DFT results

[DFT (r2SCAN)] NdTiTaO6 [Pna21]: ρ = 7.05 g/cm3, decomposition energy (negative if stable) = -17 meV per atom
[DFT (r2SCAN)] Sr2RuCdO6 [C2/m]: ρ = 5.992 g/cm3, average nearest-neighbour interatomic distance = 2.062 Å, length of lattice vector a = 9.846 Å, unit-cell parameter b = 5.693 Å, cell length c = 5.828 Å, conventional unit-cell parameter β = 124.7 deg
[DFT (r2SCAN)] CaCd2P2 [P-3m1]: ρ = 4.84 g/cm3, decomposition energy (negative if stable) = -102 meV per atom, energy of cohesion = 2.92 eV/atom [expt.: density 4.87 g/cm³ (CaAl2Si2 type, X-ray density, X-ray diffraction)]
[DFT (r2SCAN)] Fe4GaGe3 [R3]: ρ = 8.15 g/cm3
[DFT (PBEsol)] La2CoPt3Ge4 [P-4m2], AFM stacking of FM (100) layers: ρ = 10.84 g/cm3, average nearest-neighbour interatomic distance = 2.646 Å
[DFT (r2SCAN)] Mg3Pt2Ag [P4/mmm]: ρ = 9.678 g/cm3, average nearest-neighbour interatomic distance = 2.745 Å, length of lattice vector a = 3.033 Å, cell length c = 10.65 Å, mean Pt-site bond distance (CN = 14) = 2.924 Å
[DFT (r2SCAN)] trirutile zinc antimonate: ρ = 6.60 g/cm3, decomposition energy (negative if stable) = -117 meV per atom, energy of cohesion = 4.23 eV/atom [expt.: density 6.64 g/cm³ (ordonezite)]
[DFT (r2SCAN)] LaCo2BC [Cmcm]: ρ = 7.24 g/cm3
[DFT (r2SCAN)] TlSrAl3O6 [P-43m]: ρ = 3.69 g/cm3, decomposition energy (negative if stable) = 73 meV per atom, energy of cohesion = 5.78 eV/atom
[DFT (r2SCAN)] Ba(BF4)F [P21/m]: ρ = 4.23 g/cm3, decomposition energy (negative if stable) = -3 meV per atom, energy of cohesion = 5.42 eV/atom
[DFT (r2SCAN)] K2LaSb3O10 [P23]: ρ = 5.49 g/cm3, decomposition energy (negative if stable) = 33 meV per atom, energy of cohesion = 4.66 eV/atom
[DFT (r2SCAN)] Sc4As4S3 [P-3m1]: ρ = 3.94 g/cm3, energy of cohesion = 4.80 eV/atom, D(EF) = 0.184 per eV per atom
[r2SCAN+rVV10] Ga2Te3 (gallium(III) telluride) [Imm2]: ρ = 5.54 g/cm3, decomposition energy (negative if stable) = 11 meV per atom, energy of cohesion = 3.09 eV/atom [expt.: Ga2Te3 (F-43m): cohesive energy 3.04 eV per atom (heats of formation); Ga2Te3 (α, F-43m): density 5.57 g/cm³ (300 K)]
[DFT (r2SCAN)] CaIrSi [P4/nmm]: ρ = 7.33 g/cm3, decomposition energy (negative if stable) = 34 meV per atom, energy of cohesion = 5.50 eV/atom, D(EF) = 0.47 per eV per atom
[DFT (r2SCAN)] amorphous Fe–Co–Y (69 at.% Fe, 18 at.% Co and 13 at.% Y) (remark: a learned potential made the glass): mass density = 7.123 g/cm3, per-atom formation energy = 0.081 eV/atom
[DFT (r2SCAN)] amorphous Mo–Ta–Au (66 at.% Mo, 21 at.% Ta and 13 at.% Au) (remark: a learned potential made the glass): mass density = 12.531 g/cm3, mean coordination number = 12.687, bond length (mean) = 2.905 Å, per-atom formation energy = 0.254 eV/atom
[r2SCAN+rVV10] amorphous Zn57In18Ga17Sn8 oxide (remark: a learned potential made the glass): mass density = 5.925 g/cm3, Young's modulus = 100.278 GPa, average cation coordination = 4.674, bond length (mean) = 2.019 Å, per-atom formation energy = -1.696 eV/atom
[DFT (r2SCAN)] amorphous Fe62B21Si10Mo7 (remark: a learned potential made the glass): mass density = 7.184 g/cm3, mean coordination number = 11.965, bond length (mean) = 2.481 Å, per-atom formation energy = -0.030 eV/atom
[DFT (r2SCAN)] Ag4AsTe4I [I-4], no spin: ρ = 5.99 g/cm3, energy of cohesion = 2.54 eV/atom
[DFT (r2SCAN)] amorphous Fe54Co20P17B9 (remark: a learned potential made the glass): mass density = 7.241 g/cm3, mean coordination number = 11.8, bond length (mean) = 2.484 Å, per-atom formation energy = -0.107 eV/atom
[DFT (r2SCAN)] Ti7Si3 [Fmmm]: ρ = 4.43 g/cm3, decomposition energy (negative if stable) = 14 meV per atom, energy of cohesion = 5.31 eV/atom, D(EF) = 0.47 per eV per atom
[DFT (r2SCAN)] Sr2Pt4ZnAs3 [P-4m2]: ρ = 10.5 g/cm3
[r2SCAN+rVV10] CaHgSn2As4 [I-4]: ρ = 5.42 g/cm3, decomposition energy (negative if stable) = 124 meV per atom, energy of cohesion = 3.04 eV/atom
[DFT (PBEsol)] Nb2GaC MAX phase [P63/mmc]: ρ = 7.83 g/cm3, D(EF) = 0.44 per eV per atom [expt.: density 7.73 g/cm³ (theoretical density from lattice parameters)]
[DFT (r2SCAN)] Sc3O5 [P-6m2]: ρ = 3.58 g/cm3, decomposition energy (negative if stable) = 303 meV per atom, energy of cohesion = 6.60 eV/atom
[r2SCAN+rVV10] PdTeI2 [P-1]: ρ = 6.47 g/cm3, decomposition energy (negative if stable) = 6 meV per atom, energy of cohesion = 2.74 eV/atom
[DFT (PBEsol)] Ni3Sn [P63/mmc]: ρ = 9.86 g/cm3, decomposition energy (negative if stable) = -26 meV per atom, D(EF) = 0.52 per eV per atom
[DFT (r2SCAN)] CaFeCuC [P4/nmm]: ρ = 4.90 g/cm3
[r2SCAN+rVV10] SnWS2 [P6_3/mmc]: ρ = 7.41 g/cm3, decomposition energy (negative if stable) = 174 meV per atom, energy of cohesion = 5.02 eV/atom, D(EF) = 0.43 per eV per atom
[DFT (r2SCAN)] Ti3NbMn4 [C2/m]: ρ = 7.123 g/cm3, average nearest-neighbour interatomic distance = 2.563 Å, length of lattice vector a = 8.452 Å, unit-cell parameter b = 5.972 Å, cell length c = 9.428 Å, conventional unit-cell parameter β = 116.6 deg
[r2SCAN+rVV10] amorphous (Hf0.66Zr0.34)O2 (remark: a learned potential made the glass): mass density = 8.01 g/cm3
[DFT (r2SCAN)] rock-salt gallium nitride [Fm-3m]: ρ = 7.42 g/cm3, decomposition energy (negative if stable) = 475 meV per atom, energy of cohesion = 3.99 eV/atom [expt.: GaN (P63mc): density 6.087 g/cm³, cohesive energy 4.48 eV per atom]